polonium dioxide (space group Fm-3m, #225), biaxially strained by +3% in the (001) plane, cell otherwise fixed
functional: PBEsol
lowest optical phonon at the zone centre (negative if imaginary): 154.9 cm⁻¹

Ga1 Hg1 S1 Sb1 (space group R3m, #160)
functional: PBEsol+D3(BJ)
lowest optical phonon at the zone centre (negative if imaginary): 33.27 cm⁻¹

Be1 S4 Zn3 (space group R3m, #160)
functional: r2SCAN
lowest optical phonon at the zone centre (negative if imaginary): 60.87 cm⁻¹
mean electronic relative permittivity: 5.298
long-wavelength refractive index (mean over directions): 2.302
birefringence (extraordinary less ordinary index): 0.016

Cd2Hg3Se5 (space group R3m)
functional: MACE-MPA-0 (machine-learned potential)
lowest optical phonon at the zone centre (negative if imaginary): 18.21 cm⁻¹

Au3 S3 Se1 V1 (space group R3m, #160)
functional: LDA+U
lowest optical phonon at the zone centre (negative if imaginary): 30.88 cm⁻¹

AlSCl (space group P3m1), +0.5% uniaxial strain along [1-100]
functional: PET-OMAD-S+D3(BJ) (machine-learned potential)
lowest optical phonon at the zone centre (negative if imaginary): 62.12 cm⁻¹

As1 Sn1 Te2 Zr2 (space group P-4m2, #115)
functional: HSE06+D3(BJ)
lowest optical phonon at the zone centre (negative if imaginary): 86.52 cm⁻¹

CuAu2Zn3 (space group P4/mmm)
functional: PBEsol
lowest optical phonon at the zone centre (negative if imaginary): 56.89 cm⁻¹

Cd5 S3 Se1 Te1 (space group R3m, #160)
functional: PBEsol
lowest optical phonon at the zone centre (negative if imaginary): 22.17 cm⁻¹
mean lattice thermal conductivity at 300 K: 3.389 W/(m K)
lattice thermal conductivity across the c axis at 300 K: 4.038 W/(m K)
mean lattice thermal conductivity at 300 K with a single isotope of each element: 3.458 W/(m K)

Ag1 As1 In2 Te2 (space group I-4m2, #119)
functional: PET-MAD-S 1.6 (machine-learned potential)
lowest optical phonon at the zone centre (negative if imaginary): 30.87 cm⁻¹
mean lattice thermal conductivity at 300 K: 1.945 W/(m K)
lattice thermal conductivity across the c axis at 300 K: 2.224 W/(m K)
mean lattice thermal conductivity at 300 K with a single isotope of each element: 1.952 W/(m K)

B1 barium telluride, biaxially strained by +3% in the (110) plane, cell otherwise fixed
functional: PBEsol
lowest optical phonon at the zone centre (negative if imaginary): 75.64 cm⁻¹

C1 N2 Ta6 (space group P-31m, #162)
functional: PBEsol
lowest optical phonon at the zone centre (negative if imaginary): 122.8 cm⁻¹
resistivity from phonons at 300 K (in the basal plane): 31.06 μΩ cm
resistivity from phonons at 300 K (along c): 18.44 μΩ cm
electron-phonon coupling constant λ: 0.339
electrons' mean free path at 300 K: 7.009 nm

YSi2TaSe8 (space group I-4m2)
functional: r2SCAN
lowest optical phonon at the zone centre (negative if imaginary): -48.18 cm⁻¹

ordered Ge0.25Si0.75 (space group I-42d, #122)
functional: Tersoff (force field)
lowest optical phonon at the zone centre (negative if imaginary): 188.1 cm⁻¹

bismuth niobate (space group P2/c, #13)
functional: r2SCAN
lowest optical phonon at the zone centre (negative if imaginary): 56.73 cm⁻¹

Hg1 Li2 Se1 Sn1 Te3 (space group Cm, #8), +0.8% [010] uniaxial strain
functional: PBEsol
lowest optical phonon at the zone centre (negative if imaginary): 30.64 cm⁻¹

Cs3 Cu2 P2 Rb1 (space group Pm, #6), biaxially strained by -2.4% in the (100) plane
functional: r2SCAN
lowest optical phonon at the zone centre (negative if imaginary): 39.76 cm⁻¹

ordered Mg0.5Zn0.5Se (space group R3m, #160)
functional: GAM
lowest optical phonon at the zone centre (negative if imaginary): 69.26 cm⁻¹

Lu1 O2 Rb1 (space group P6_3/mmc, #194)
functional: PBEsol
lowest optical phonon at the zone centre (negative if imaginary): 38.85 cm⁻¹
mean electronic relative permittivity: 3.908
mean lattice thermal conductivity at 300 K: 9.032 W/(m K)
lattice thermal conductivity across the c axis at 300 K: 11.22 W/(m K)
lattice thermal conductivity along the c axis at 300 K: 4.662 W/(m K)
mean lattice thermal conductivity at 300 K with a single isotope of each element: 9.126 W/(m K)

In1 Ir1 Rh1 Ti1 (space group I-4m2, #119), biaxially strained by -1% in the (001) plane
functional: PET-OMAD-S (machine-learned potential)
lowest optical phonon at the zone centre (negative if imaginary): 139.2 cm⁻¹

Cd1 Se2 Sn2 Te1 (space group P3m1, #156)
functional: PET-OMAD-S (machine-learned potential)
lowest optical phonon at the zone centre (negative if imaginary): 53.92 cm⁻¹

dimanganese arsenide (space group P4/nmm, #129), +3% [100] uniaxial strain
functional: PET-OMat-S (machine-learned potential)
lowest optical phonon at the zone centre (negative if imaginary): 53.98 cm⁻¹

ordered Ga0.75Al0.25N (space group I-42m, #121), -4.5% [001] uniaxial strain
functional: CHGNet 0.3.0 (machine-learned potential)
lowest optical phonon at the zone centre (negative if imaginary): 176.1 cm⁻¹

Ge5Si3C6 (space group Cm)
functional: PET-MAD-S 1.6 (machine-learned potential)
lowest optical phonon at the zone centre (negative if imaginary): 104.4 cm⁻¹